Simulation summary

compound & space group & system & theory & remark & result \\
\hline
alpha-strontium cyanamide & - & p-type carriers & r2SCAN+SOC & - & highest power factor normalised by the relaxation time at 300 K 14 ×10¹⁰ W/(m K² s); highest power factor normalised by the relaxation time at 600 K 42 ×10¹⁰ W/(m K² s); highest power factor normalised by the relaxation time at 900 K 59 ×10¹⁰ W/(m K² s) \\
NaBaPdH$_3$ (sodium barium palladium hydride) & #194 & n-type carriers & HSE06+SOC & - & maximum S²σ/τ at 300 K for abs(S) ≥ 100 μV/K 30 ×10¹⁰ W/(m K² s) \\
ZnNdSbO & #129 & n-type carriers & r2SCAN+SOC & The undoped crystal's own electrons and holes change the coefficient by 10 μV/K or more up to 10¹⁹ per cm³ at 600 K and up to 10¹⁹ at 900 K, and the second set's often at heavier doping and lower temperature too. Those values hang on the gap, and on giving electrons and holes the same relaxation time. r2SCAN usually makes a gap too narrow. In the DFT code and without spin-orbit coupling, HSE06 gives these bands a gap of 0.83 eV & maximum S²σ/τ at 300 K for abs(S) ≥ 100 μV/K 4.1 ×10¹⁰ W/(m K² s); maximum S²σ/τ at 600 K for abs(S) ≥ 100 μV/K 10 ×10¹⁰ W/(m K² s); maximum S²σ/τ at 900 K for abs(S) ≥ 100 μV/K 33 ×10¹⁰ W/(m K² s) \\
Er$_2$O$_2$CN$_2$ & #164 & p-type carriers & r2SCAN+SOC & - & highest power factor normalised by the relaxation time at 300 K 16 ×10¹⁰ W/(m K² s); highest power factor normalised by the relaxation time at 600 K 37 ×10¹⁰ W/(m K² s); highest power factor normalised by the relaxation time at 900 K 52 ×10¹⁰ W/(m K² s) \\
BaS$_3$O$_9$ & #4 & n-type carriers & HSE06+SOC & The electrons are so heavy that they may hop rather than move in bands, which the calculation assumes & highest power factor normalised by the relaxation time at 300 K 3.8 ×10¹⁰ W/(m K² s); highest power factor normalised by the relaxation time at 600 K 3.0 ×10¹⁰ W/(m K² s); highest power factor normalised by the relaxation time at 900 K 2.3 ×10¹⁰ W/(m K² s) \\
Al$_2$PO$_7$H$_3$ & #12 & p-type carriers & HSE06+SOC & - & highest power factor normalised by the relaxation time at 300 K 12 ×10¹⁰ W/(m K² s); highest power factor normalised by the relaxation time at 600 K 17 ×10¹⁰ W/(m K² s); highest power factor normalised by the relaxation time at 900 K 19 ×10¹⁰ W/(m K² s) \\
Ge$_3$Se$_2$S & #12 & n-type carriers & r2SCAN+SOC & The undoped crystal's own electrons and holes change the coefficient by 10 μV/K or more up to 10¹⁹ per cm³ at 300 K, up to 10¹⁹ at 600 K and up to 10²⁰ at 900 K, and the second set's often at heavier doping and lower temperature too. Those values, of which some even have their sign reversed, hang on the overlap, and on giving electrons and holes the same relaxation time. r2SCAN can close a real gap. HSE06 gives these bands a gap of 0.15 eV & maximum S²σ/τ at 300 K for abs(S) ≥ 100 μV/K 13 ×10¹⁰ W/(m K² s); maximum S²σ/τ at 600 K for abs(S) ≥ 100 μV/K 60 ×10¹⁰ W/(m K² s) \\
Ca3ZnO4 & Pmn21 & electrons & r2SCAN+SOC & - & highest power factor normalised by the relaxation time at 300 K 2.7 ×10¹⁰ W/(m K² s); highest power factor normalised by the relaxation time at 600 K 7.6 ×10¹⁰ W/(m K² s); highest power factor normalised by the relaxation time at 900 K 14 ×10¹⁰ W/(m K² s) \\
Sr$_3$Sc$_4$O$_9$ (strontium scandium oxide) & #146 & n-type carriers & HSE06+SOC & - & highest power factor normalised by the relaxation time at 300 K 8.0 ×10¹⁰ W/(m K² s); highest power factor normalised by the relaxation time at 600 K 12 ×10¹⁰ W/(m K² s); highest power factor normalised by the relaxation time at 900 K 12 ×10¹⁰ W/(m K² s) \\
BaSr$_3$Ge$_2$ (barium strontium germanide) & #26 & p-type carriers & r2SCAN+SOC & The undoped crystal's own electrons and holes change the coefficient by 10 μV/K or more up to 10¹⁸ per cm³ at 600 K and up to 10¹⁹ at 900 K, and the second set's often at heavier doping and lower temperature too. Those values, of which some even have their sign reversed, hang on the gap, and on giving electrons and holes the same relaxation time. r2SCAN usually makes a gap too narrow. HSE06 gives these bands a gap of 0.54 eV & highest power factor normalised by the relaxation time at 300 K 4.6 ×10¹⁰ W/(m K² s); highest power factor normalised by the relaxation time at 600 K 9.9 ×10¹⁰ W/(m K² s) \\
As$_2$SeS$_2$ & #14 & n-type carriers & HSE06+SOC & - & highest power factor normalised by the relaxation time at 300 K 4.2 ×10¹⁰ W/(m K² s); highest power factor normalised by the relaxation time at 600 K 11 ×10¹⁰ W/(m K² s); highest power factor normalised by the relaxation time at 900 K 17 ×10¹⁰ W/(m K² s) \\
AlGeS & #166 & p-type carriers & HSE06+SOC & - & maximum S²σ/τ at 300 K for abs(S) ≥ 100 μV/K 4.2 ×10¹⁰ W/(m K² s); maximum S²σ/τ at 600 K for abs(S) ≥ 100 μV/K 11 ×10¹⁰ W/(m K² s) \\